Calculated properties

Cd2Eu (space group Imma) | r²SCAN | cell volume 328.3 Å³ | number of atoms in the cell 12
Zn2BaAs2 (space group P-3m1) | BEEF-vdW | volume of the unit cell (5 atoms) 125.9 Å³
Sc5SbSe2Te7 (space group P3m1) | rVV10 | unit cell volume 445.7 Å³ | number of formula units Z 1
gadolinium hexaboride (space group Pm-3m) | PBE0 | unit-cell volume 68.53 Å³ | number of atoms in the cell 7
Ga2In3P4Sb (space group R3m) | GGA-PBEsol | cell volume (hexagonal axes, 30 atoms) 746.4 Å³ | volume per atom 24.88 Å³
calcium disilicide (space group I4/mmm) | GGA-PBE | volume of the unit cell 145.0 Å³ | number of formula units Z 2
AlInPSb (space group Cc) | GGA-PBEsol | unit cell volume 428.3 Å³ | number of formula units Z 4
AgK2SbS3 (space group P213) | r²SCAN | unit cell volume (28 atoms) 795.2 Å³
VTe5 (space group Cmcm) | r2SCAN+rVV10 | cell volume V (Z = 4) 758.5 Å³ | volume per atom 31.60 Å³
Al4NiY (space group Cmcm) | r²SCAN | cell volume 409.0 Å³ | number of formula units Z 4
BiPbCsCl6 (space group P312) | r2SCAN+rVV10 | unit cell volume (9 atoms) 336.2 Å³
Pt2Co (space group I4/mmm) | MACE-MPA-0 (machine-learned potential) | cell volume (6 atoms) 85.75 Å³ | volume per atom 14.29 Å³
BaSrZr2O6 (space group Imm2) | HISS | conventional cell volume 283.5 Å³ | number of formula units Z 2 | volume per atom 14.18 Å³
ZnCuPtSc (space group F-43m) | r²SCAN | conventional cell volume (16 atoms) 244.4 Å³
BiInAu2Co (space group P3m1) | SevenNet-l3i5 (machine-learned potential) | volume of the unit cell 114.4 Å³ | number of formula units Z 1 | volume per atom 22.88 Å³
Cr3Ca2O8 (space group P-1) | r2SCAN+U | conventional cell volume (13 atoms) 152.4 Å³
B-niobium(V) oxide (space group C2/c) | PET-OMat-S+D3(BJ) (machine-learned potential) | cell volume V (28 atoms) 346.4 Å³ | volume per atom 12.37 Å³
SiSn (space group I-4m2) | GGA-PBE | cell volume V 87.52 Å³ | number of formula units Z 2
InPt6Ni (space group P4/mmm) | r²SCAN | volume of the unit cell (8 atoms) 121.9 Å³
Au2CdO4 (space group I41/a) | r²SCAN | cell volume (28 atoms) 356.2 Å³
SnCu4Mg (space group F-43m) | r²SCAN | unit cell volume (24 atoms) 341.3 Å³
MoWNb2Se8 (space group Pmm2) | PBE+D3(BJ) | conventional cell volume 244.3 Å³ | number of atoms in the cell 12 | volume per atom 20.36 Å³
Pt3Pd5GeSi7 (space group Pm) | PET-MAD-S 1.6 (machine-learned potential) | volume of the unit cell (16 atoms) 240.7 Å³
BaZrP2 (space group C2/m) | vdW-DF3-opt1 | unit-cell volume (8 atoms) 194.0 Å³
CoMg5 (space group P4/mmm) | MACE-MPA-0 (machine-learned potential) (remark: doubtful: it relaxed to a cell whose proportions differ from the given one's by over 8%) | volume of the unit cell 118.8 Å³ | number of atoms in the cell 6 | volume per atom 19.80 Å³
GeSi4C4Sn (space group P3m1) | GGA-PBE | cell volume V 133.5 Å³ | number of formula units Z 1
TiCr2 (space group Fd-3m) | r²SCAN | unit-cell volume (24 atoms) 317.5 Å³ | volume per atom 13.23 Å³
YLuSbTe (space group C2/m) | PET-OMAD-S (machine-learned potential) | unit cell volume (Z = 4) 447.2 Å³
AgCuSb (space group I4/mmm) | r²SCAN | unit cell volume 226.4 Å³ | number of formula units Z 4
GaZr2Sb3 (space group P-4m2) | r²SCAN | unit cell volume 135.5 Å³ | number of atoms in the cell 6 | volume per atom 22.58 Å³
SrSe2 (space group C2/m) | GGA-PBEsol | unit cell volume 162.2 Å³ | number of formula units Z 2 | volume per atom 27.04 Å³
Zn3Ba2KF12 (space group R-3m) | r²SCAN | unit cell volume (hexagonal axes, 54 atoms) 787.9 Å³ | volume per atom 14.59 Å³